DFT results

DFT (PBEsol) run on NbRh5 in No. 65 finished: unit-cell volume (Z = 2) = 168.3 Å³
DFT (PBEsol) run on GeRu2Si in No. 4 finished: unit-cell volume = 107.9 Å³, number of formula units Z = 2
Stillinger-Weber (force field) run on HgS in No. 186 finished: unit-cell volume (16 atoms) = 402.1 Å³
r²SCAN+rVV10 run on CdMg2Te5Zn2 in No. 5 finished: unit-cell volume = 628.2 Å³, number of formula units Z = 2
r2SCAN meta-GGA run on BiNbO5Sr in No. 14 finished: unit-cell volume (32 atoms) = 553.0 Å³
PET-OMAD-S+D3(BJ) (machine-learned potential) run on BiKLi2 in No. 166 finished: unit-cell volume (hexagonal axes) = 308.0 Å³, number of atoms in the cell = 12, volume per atom = 25.67 Å³
PET-OMat-S (machine-learned potential) run on B2 FeV finished: unit-cell volume (Z = 1) = 23.83 Å³
HSE06 hybrid DFT run on Ca2O7Sb2 in No. 12 finished: unit-cell volume = 355.5 Å³, number of atoms in the cell = 22